Computed values

* 8H-SiC in P63mc, -1.5% uniaxial strain along [0001]: DFT-HSE06 calculated lowest direct band-gap energy E$_{dir}$ 3.880 eV [measured: unstrained SiC (3C, F-43m): smallest direct gap = 6.0 eV (298 K)]
* trigonal Ga$_{2}$Mg$_{2}$Se$_{3}$Te$_{2}$ in P$\bar{3}$m1, no. 164, constrained to the Mg$_{2}$Al$_{2}$Se$_{3}$Te$_{2}$ lattice: DFT (LDA) calculated lowest direct band-gap energy E$_{dir}$ 1.305 eV